DFT results

r²SCAN, against HSE06's band edges gives a Mn_Sb center in orthorhombic Ag₃SbS₄ in Pmn2₁, orthorhombic a defect's acceptor level, above the valence-band top of 1.00 eV and a defect's deepest level, from the nearer band edge of 0.19 eV.

r²SCAN, against HSE06's band edges gives an Ag substitutional on Be in Be2Si2AsP3 in C2 a defect's acceptor level, above the valence-band top of 0.53 eV and a defect's deepest level, from the nearer band edge of 0.53 eV.

r²SCAN, against HSE06's band edges gives a Ni_Pt center in pyrite-type platinum pernitride a defect's acceptor level, above the valence-band top of 1.34 eV and a defect's deepest level, from the nearer band edge of 1.11 eV.

r²SCAN+rVV10, against HSE06's band edges gives Ga on Sb's site in zinc-blende GaSb in F-43m a defect's acceptor level, above the valence-band top of 0.12 eV and a defect's deepest level, from the nearer band edge of 0.26 eV.

r²SCAN+rVV10, against HSE06's band edges predicts that a K_Pb center in beta-lead(II) oxide in Pbcm, orthorhombic has a defect's acceptor level, above the valence-band top of 0.52 eV and a defect's deepest level, from the nearer band edge of 0.52 eV.

r²SCAN, against HSE06's band edges gives a N_S center in monoclinic GaCdCuS₃ in Cm, monoclinic a defect's acceptor level, above the valence-band top of 0.60 eV, a defect's deepest level, from the nearer band edge of 0.60 eV, a peak of the defect's emission of 0.72 eV and a defect's classical barrier to capture of 1.44 eV.

r²SCAN+rVV10, against HSE06's band edges predicts that Zn on Ga's site in GaTeI in Pnma has a defect's acceptor level, above the valence-band top of 0.60 eV, a defect's deepest level, from the nearer band edge of 0.60 eV and a defect's classical barrier to capture of 0.91 eV.

r²SCAN+rVV10, against HSE06's band edges predicts that a Cᵢ center in hexagonal WSe₂ (tungsten diselenide) in P6₃/mmc, hexagonal (remark: relaxed again to a volume 9% larger than its try's) has a defect's acceptor level, above the valence-band top of 0.74 eV and a defect's deepest level, from the nearer band edge of 0.74 eV.

r²SCAN, against HSE06's band edges gives a Sr_La center in monoclinic La₂O₄ in C2/m, monoclinic a defect's acceptor level, above the valence-band top of 1.30 eV, a defect's deepest level, from the nearer band edge of 1.30 eV, a peak of the defect's emission of 2.78 eV and a defect's classical barrier to capture of 1.61 eV.

r²SCAN, against HSE06's band edges gives Cu on Zn's site in ZnAlPS in P3m1 a defect's acceptor level, above the valence-band top of 0.99 eV and a defect's deepest level, from the nearer band edge of 0.99 eV.

a hydrogen-like model (on r²SCAN's band mass) gives an Al_Si center in trigonal AlSi₃C₃N in P3m1, trigonal (remark: a hydrogen-like estimate) a defect's acceptor level, above the valence-band top of 0.16 eV and a defect's deepest level, from the nearer band edge of 0.16 eV.